First-principles data

When Sc4Ag2LiAl in R-3m is calculated with HSE06, the unit cell volume (hexagonal axes, Z = 3) is 484.5 Å³.

We ran PBEsol+D3 on MgSn3O4 in Amm2 and found that its unit cell volume is 270.2 Å³ and its number of formula units Z is 2.

We ran r2SCAN on Bi2S2Se in Immm and found that its unit cell volume (10 atoms) is 301.2 Å³.

We ran PET-OMat-S (machine-learned potential) on BiGaWO6 in P312 and found that its unit cell volume is 119.3 Å³ and its number of formula units Z is 1.